First-principles data

With r2SCAN meta-GGA, we obtain for orthorhombic PtBaGe [#62] a field gradient Vzz (Ba) of -8.43 ×10²¹ V/m², a field gradient's asymmetry (Ba) of 0.66, a quadrupole coupling size (Ba) of 48.1 MHz, a highest NQR line (Ba) of 25.8 MHz, a field gradient Vzz (Ge) of 10.3 ×10²¹ V/m² and a field gradient's asymmetry (Ge) of 0.85. With HSE06 hybrid DFT, we obtain for the Mg–C complex (Mg(Al)–C(Al)) in alpha-Al2O3 [#167] a transition level above valence band (+3/+2) of 0.08 eV, a transition level below conduction band (+3/+2) of 8.03 eV, a transition level above valence band (+2/+1) of 0.57 eV, a transition level below conduction band (+2/+1) of 7.54 eV, a transition level above valence band (+1/0) of 0.98 eV and a transition level below conduction band (+1/0) of 7.12 eV. With r2SCAN meta-GGA, we obtain for hexagonal MoNb2B6 [#191] a field gradient Vzz (Nb) of 4.95 ×10²¹ V/m², a field gradient's asymmetry (Nb) of 0.01, a quadrupole coupling size (Nb) of 38.3 MHz, a highest NQR line (Nb) of 6.39 MHz, a field gradient Vzz (Mo) of 1.80 ×10²¹ V/m² and a field gradient's asymmetry (Mo) of 0.08. With r2SCAN+rVV10, we obtain for the ML GeSe/Au (111) interface a unrelaxed work of separation of 0.933 J/m², a spacing of 2.744 Å, a work function of the contact of 5.269 eV and a change of vacuum level on adding the sheet of -0.626 eV. With r2SCAN meta-GGA, we obtain for tetragonal SnPt9Hf2 [#123] an elastic constant (C11) of 336 GPa, an elastic constant (C12) of 190 GPa, an elastic constant (C13) of 188 GPa, an elastic constant (C33) of 325 GPa, an elastic constant (C44) of 105 GPa and an elastic constant (C66) of 118 GPa. Calculations on monoclinic Zr3InTe6 [#11] with r2SCAN+rVV10 yield a mean Bader charge (In) of 0.60 e, a mean Bader charge (Zr) of 1.70 e and a mean Bader charge (Te) of -0.95 e. With r2SCAN meta-GGA, we obtain for orthorhombic ZnCoY [#62] a mean spins with what they induce (Co) of 0.90 μB. With r2SCAN meta-GGA, we obtain for Pd3Pt2Ga2 [C2/m] a field gradient Vzz (Ga) of 3.61 ×10²¹ V/m², a field gradient's asymmetry (Ga) of 0.05, a quadrupole coupling size (Ga) of 14.9 MHz and a highest NQR line (Ga) of 7.47 MHz.